Simulation summary

When Cu2Au2Ag in C2/c is calculated with r²SCAN, the volume is 15.2 Å³/atom. We ran r²SCAN on CaRhIr₂Ga₄ in R3̄m and found that its volume is 16.8 Å³/atom.